{"formula": "BaSrHf2O6", "sg": "No. 123", "xc": "PBE", "volume of the conventional unit cell (10 atoms) [Å³]": 144.1}
{"formula": "Pd2TaS4", "sg": "P4/mmm", "xc": "rev-vdW-DF2", "volume of the conventional unit cell (Z = 1) [Å³]": 138.7}
{"formula": "TiNi5Al2", "sg": "No. 139", "xc": "r2SCAN", "volume of the conventional unit cell [Å³]": 185.6, "number of formula units Z": 2}
{"formula": "ZrSn2", "sg": "No. 63", "xc": "MACE-MPA-0 (machine-learned potential)", "volume of the conventional unit cell [Å³]": 277.0, "number of atoms in the cell": 12, "volume per atom [Å³]": 23.08}
{"formula": "YZnGa", "sg": "No. 44", "xc": "r2SCAN", "volume of the conventional unit cell (Z = 4) [Å³]": 240.4}
{"formula": "CsMn2PO", "sg": "No. 63", "xc": "r2SCAN+rVV10", "volume of the conventional unit cell [Å³]": 437.2, "number of formula units Z": 4}
{"formula": "NaCdSb", "sg": "No. 194", "xc": "PBEsol", "volume of the conventional unit cell (Z = 2) [Å³]": 165.6}
{"formula": "CaHf(BO3)2", "sg": "No. 148", "xc": "r2SCAN", "volume of the conventional unit cell (hexagonal axes, Z = 3) [Å³]": 336.3}
{"formula": "AsGaSe2Te", "sg": "R3m", "xc": "LDA", "volume of the conventional unit cell (hexagonal axes, 15 atoms) [Å³]": 349.4}
{"formula": "NiAgSn2", "sg": "No. 11", "xc": "HSE06", "volume of the conventional unit cell (Z = 2) [Å³]": 153.6}
{"formula": "Ti2Fe3S4", "sg": "No. 8", "xc": "PET-OMat-S (machine-learned potential)", "volume of the conventional unit cell (18 atoms) [Å³]": 273.6, "volume per atom [Å³]": 15.20}
{"formula": "MgCdSTe", "sg": "No. 160", "xc": "PBEsol", "volume of the conventional unit cell (hexagonal axes) [Å³]": 339.0, "number of atoms in the cell": 12, "volume per atom [Å³]": 28.25}
{"formula": "Sr2RuTcO6", "sg": "No. 14", "xc": "r2SCAN", "volume of the conventional unit cell [Å³]": 245.0, "number of atoms in the cell": 20}
{"formula": "WMo3Te8", "sg": "No. 44", "xc": "rev-vdW-DF2", "volume of the conventional unit cell [Å³]": 609.0, "number of formula units Z": 2, "volume per atom [Å³]": 25.38}
{"formula": "HfTaZr6Si8", "sg": "No. 6", "xc": "LDA", "volume of the conventional unit cell (16 atoms) [Å³]": 266.2, "volume per atom [Å³]": 16.63}
{"formula": "WC-type ZrTe", "xc": "LDA", "volume of the conventional unit cell [Å³]": 46.22, "number of atoms in the cell": 2, "volume per atom [Å³]": 23.11}